G0W0 with the Bethe-Salpeter equation (from r2SCAN) predicts that beta-rubidium silanide has a lowest direct exciton energy (G0W0+BSE) of 3.63 eV and a calculated binding energy of the exciton associated with the optical gap of 0.65 eV.
G0W0 with the Bethe-Salpeter equation (from r2SCAN) predicts that potassium tetraperoxotantalate (K3Ta(O2)4) (#121) has a lowest direct exciton energy (G0W0+BSE) of 4.01 eV and a calculated binding energy of the exciton associated with the optical gap of 2.99 eV.